{"compound": "P4/nmm LaOF(001) on Fm-3m TiN(100)", "method": "r2SCAN+rVV10", "remark": "this method missed its lab check", "film material's bulk static relative permittivity normal to the interface": 10.7, "ion-clamped dielectric constant of the film's bulk crystal perpendicular to the film plane": 3.15}
{"compound": "Fm-3m CaF2(110) on Fm-3m Rh(110)", "method": "r2SCAN+rVV10", "remark": "this method missed its lab check", "film material's bulk static relative permittivity normal to the interface": 7.05, "ion-clamped dielectric constant of the film's bulk crystal perpendicular to the film plane": 2.20}
{"compound": "Pm-3m BaZrO3(100) on I4_1/amd Mo2N(001)", "method": "r2SCAN+rVV10", "remark": "this method missed its lab check", "film material's bulk static relative permittivity normal to the interface": 50.1, "ion-clamped dielectric constant of the film's bulk crystal perpendicular to the film plane": 4.51}
{"compound": "Fm-3m BaF2(111) on graphene", "method": "r2SCAN+rVV10", "remark": "this method missed its lab check", "film material's bulk static relative permittivity normal to the interface": 7.33, "ion-clamped dielectric constant of the film's bulk crystal perpendicular to the film plane": 2.30}